DFT results

Task: estimate the PBEsol result for tetragonal MnCoAl (space group P4/nmm).
Answer: volume of the unit cell (6 atoms) 67.47 Å³

Q: What does r2SCAN+rVV10 give for cubic cerium mononitride (space group Fm-3m)?
A: The volume of the unit cell (Z = 4) is 129.4 Å³.

Q: What does PBEsol give for zinc-blende mercuric selenide (space group F-43m)?
A: The volume of the unit cell is 232.2 Å³, the number of atoms in the cell is 8 and the volume per atom is 29.02 Å³.

Q: What does MACE-MPA-0 (machine-learned potential) give for tetragonal MnCo5Ga2 (space group I4/mmm)?
A: The volume of the unit cell is 187.3 Å³ and the number of atoms in the cell is 16.

Task: estimate the HISS result for trigonal Zr6CO2 (space group P-31m).
Answer: volume of the unit cell 144.4 Å³, number of formula units Z 1 and volume per atom 16.04 Å³

Task: estimate the r2SCAN-L result for TaWSi2C4 (space group P3m1).
Answer: volume of the unit cell (8 atoms) 95.29 Å³

Task: estimate the PBEsol result for orthorhombic FeNi5 (space group Cmmm).
Answer: volume of the unit cell (Z = 2) 126.1 Å³

Task: estimate the LDA result for OsAl (space group Pm-3m).
Answer: volume of the unit cell (2 atoms) 26.26 Å³

Q: What does r2SCAN give for trigonal VRuRh (space group P3m1)?
A: The volume of the unit cell is 80.82 Å³ and the number of formula units Z is 2.

Q: What does PBEsol give for monoclinic AgAlS2O8 (space group C2/m)?
A: The volume of the unit cell is 299.1 Å³ and the number of formula units Z is 2.

Q: What does PET-OMat-S (machine-learned potential) give for monoclinic RhCo6 (space group C2/m)?
A: The volume of the unit cell is 160.1 Å³ and the number of formula units Z is 2.

Task: estimate the r2SCAN+rVV10 result for trigonal LuAgP2S6 (space group P-31c).
Answer: volume of the unit cell 438.0 Å³ and number of atoms in the cell 20